| Formula | Space group | Case | Method | Result |
|---|---|---|---|---|
| Sc2Cu7 | R-3m | - | r²SCAN | E_hull 45 meV/atom; atomization energy per atom 4.10 eV atom⁻¹; total density of states (TDOS) at EF 0.68 per eV per atom; unenhanced Sommerfeld coefficient γ 14.40 mJ/(mol K²); density ρ 7.05 g/cm^3 |
| Al₅Mn₂Ti | I4/mmm, tetragonal | - | r2SCAN, quasi-harmonic to first order, at constant pressure, with the electrons' part, if any | heat capacity at constant pressure at 300 K (r2SCAN) 180.0 J/(mol K) |
| D019 GaFe₃ | P6₃/mmc, hexagonal | - | r²SCAN | E_hull 38 meV/atom; atomization energy per atom 4.30 eV atom⁻¹; total density of states (TDOS) at EF 0.49 per eV per atom; unenhanced Sommerfeld coefficient γ 4.64 mJ/(mol K²); density ρ 8.07 g/cm^3 |
| Zn₄O₃S | I-42m, tetragonal | - | r²SCAN | lattice vibrational entropy at 50 K 16.8 J/(mol K); lattice vibrational entropy at 100 K 55.2 J/(mol K); lattice vibrational entropy at 200 K 131.2 J/(mol K); lattice vibrational entropy at 298 K 192.0 J/(mol K); lattice vibrational entropy at 600 K 318.4 J/(mol K); lattice vibrational entropy at 1000 K 416.8 J/(mol K) |
| Sn₃RhMg | C2/m, monoclinic | - | r²SCAN | E_hull 86 meV/atom; atomization energy per atom 3.62 eV atom⁻¹; total density of states (TDOS) at EF 0.31 per eV per atom; unenhanced Sommerfeld coefficient γ 3.60 mJ/(mol K²); density ρ 6.99 g/cm^3; ΔHf (incl. SOC) -0.233 eV atom⁻¹ |
| Cu₂Pd₂LaCa | P-3m1, trigonal | - | r²SCAN | E_hull 51 meV/atom; atomization energy per atom 4.16 eV atom⁻¹; total density of states (TDOS) at EF 0.30 per eV per atom; unenhanced Sommerfeld coefficient γ 4.26 mJ/(mol K²); density ρ 6.89 g/cm^3 |
| Pd₁₂ZrHf₃ | P4/mmm, tetragonal | - | r²SCAN | E_hull 19 meV/atom; atomization energy per atom 5.48 eV atom⁻¹; total density of states (TDOS) at EF 0.18 per eV per atom; unenhanced Sommerfeld coefficient γ 6.7 mJ/(mol K²); density ρ 12.48 g/cm^3; ΔHf (incl. SOC) -0.853 eV atom⁻¹ |
| RhPtW | I4mm, tetragonal | - | PBEsol+DMFT | Sommerfeld coefficient γ 5.748 mJ/(mol K²) |
| BaZn2(AsO4)2 | P21/c | - | r2SCAN, harmonic | r2SCAN ratio of the top to the bottom of the first phonon gap (1 if gapless) 1.04; r2SCAN ZPE 68.0 meV/atom; harmonic vibrational entropy at 298 K from r2SCAN 302 J/(mol K) |
| Nb4NiAs | P4/mcc | - | r²SCAN | E_hull 82 meV/atom; atomization energy per atom 5.87 eV atom⁻¹; total density of states (TDOS) at EF 0.75 per eV per atom; unenhanced Sommerfeld coefficient γ 10.62 mJ/(mol K²); density ρ 8.57 g/cm^3 |
| UCs₅O₆ | C2/m, monoclinic | - | r²SCAN | E_hull 52 meV/atom; atomization energy per atom 4.31 eV atom⁻¹; total density of states (TDOS) at EF 0.19 per eV per atom; unenhanced Sommerfeld coefficient γ 5.5 mJ/(mol K²); density ρ 5.76 g/cm^3; ΔHf (incl. SOC) -2.193 eV atom⁻¹ |
| CoNiO₂ | R-3m, rhombohedral | ε_biax = +1.2% in the (0001) plane | PBEsol+DMFT | Sommerfeld coefficient γ 35.716 mJ/(mol K²) |
| CaLaAu4 | I-4m2 | - | r²SCAN | E_hull 58 meV/atom; atomization energy per atom 4.05 eV atom⁻¹; total density of states (TDOS) at EF 0.41 per eV per atom; unenhanced Sommerfeld coefficient γ 5.76 mJ/(mol K²); density ρ 10.87 g/cm^3; ΔHf (incl. SOC) -0.773 eV atom⁻¹ |
| CsTe | Pbam, orthorhombic | - | PET-OMAD-S (machine-learned potential) | lowest zone-centre optic mode frequency (negative when imaginary) 22.79 1/cm; direction-averaged CLTE at 300 K 42.48 10⁻⁶/K; Grüneisen parameter at 300 K 1.694; Cp at 300 K 52.56 J/(mol K); entropy at 298.15 K 113.48 J/(mol K) |
| YGaSi | Imma | - | r²SCAN | E_hull 27 meV/atom; atomization energy per atom 4.58 eV atom⁻¹; total density of states (TDOS) at EF 0.22 per eV per atom; unenhanced Sommerfeld coefficient γ 1.59 mJ/(mol K²); density ρ 5.24 g/cm^3 |
| Al₃MgCa₄ | Pbcm, orthorhombic | - | r²SCAN | E_hull 2 meV/atom; atomization energy per atom 2.85 eV atom⁻¹; total density of states (TDOS) at EF 0.36 per eV per atom; unenhanced Sommerfeld coefficient γ 6.80 mJ/(mol K²); density ρ 2.02 g/cm^3 |